DFT results

| compound | space group | case | method | result |
|---|---|---|---|---|
| NiSn3(PO4)4 | #6 | - | r2SCAN+U shifted to the HSE06 gap | calculated absorption onset relative to the band gap 0.80 eV; absorption threshold for vertical transitions at α = 10 μm⁻¹ 3.11 eV; optical absorption coefficient for vertical transitions at a wavelength of 589 nm 0.00 per μm; ideal PCE at 0.5 μm absorber thickness (direct transitions only) 5.5 % |
| Nb6CN5 | #187 | - | PET-OMat-S (machine-learned potential) | Hill shear modulus 197.0 GPa; modulus of elasticity (Hill average) 486.2 GPa; elastic stiffness c11 548.0 GPa; elastic stiffness c12 173.4 GPa; elastic stiffness c13 147.4 GPa; elastic stiffness c33 726.1 GPa |
| Bi4NbO8Br | #60 | - | DFT-r2SCAN | Vzz(Nb) 5.45 ×10²¹ V/m²; ηQ(Nb) 0.24; size of the Nb NMR quadrupolar coupling CQ 42.2 MHz; highest Nb NQR frequency 6.99 MHz; Vzz(Br) 3.89 ×10²¹ V/m²; ηQ(Br) 0.27 |
| KCo4O8 | #87 | double counting: following, bands: r2scan, kelvin: 600 | r2SCAN+DMFT at 600 K | minimum of the magnetic-ion character at the VBM and at the CBM (DMFT, 0 if gapless or if the gap is set by a wide band) 0.00 % |